Simulation summary

At the HSE06 level, Pt substituting for Cu in AgCuAl6 (Fm-3m) (1 in 4) (remark: doubtful) shows a density of states within about 0.4 eV of the Fermi energy of 0.330 states/eV per atom.